First-principles data

r2SCAN+rVV10 run on Ir4Si5(001) (P21/m)/Cu(100) (Fm-3m) stack, fit 3 finished: work of separation (WoS) = 3.07 J/m², d_min (film–substrate) = 2.16 Å, junction contact potential = -0.267 eV
r2SCAN+rVV10 run on CsH(100) (Fm-3m)/BaS(100) (Fm-3m) stack finished: work of separation (WoS) = 0.532 J/m², d_min (film–substrate) = 2.97 Å, interface dipole potential = -1.37 eV
r2SCAN+rVV10 run on GaGeTe(0001) (R-3m)/KYS2(0001) (R-3m) stack finished: work of separation (WoS) = 0.21 J/m², d_min (film–substrate) = 3.74 Å, interface dipole potential = 1.79 eV
r2SCAN+rVV10 run on RbDyS2(10-14) (R-3m)/CaPtF6(01-12) (R-3) stack finished: work of separation (WoS) = 0.79 J/m², d_min (film–substrate) = 2.24 Å, interface dipole potential = -1.07 eV